Simulation summary

crystal & symmetry & functional & result \\
\hline
VTaMoRu & P4mm & r2SCAN meta-GGA & conventional cell volume 60.20 Å³; number of atoms in the cell 4 \\
Cs2HgPu3O12 & C2/m & r2SCAN meta-GGA & conventional cell volume (Z = 2) 652.7 Å³ \\
SrMnIrGe2 & I-4m2 & r2SCAN meta-GGA & conventional cell volume (10 atoms) 191.8 Å³; volume per atom 19.18 Å³ \\
ZnN2O2F4 & C2/m & r²SCAN+rVV10 & conventional cell volume 209.0 Å³; number of atoms in the cell 18; volume per atom 11.61 Å³ \\
La2CuZnAl6 & P4mm & r2SCAN meta-GGA & conventional cell volume 199.1 Å³; number of atoms in the cell 10 \\
YNbO4 & P4/nbm & r2SCAN meta-GGA & conventional cell volume 145.8 Å³; number of atoms in the cell 12 \\
In3AlO6 & R-3 & r2SCAN meta-GGA & conventional cell volume (hexagonal axes) 708.6 Å³; number of formula units Z 6 \\
Ba2MnTaO6 & I4/mmm & r²SCAN+U & conventional cell volume (Z = 2) 269.4 Å³ \\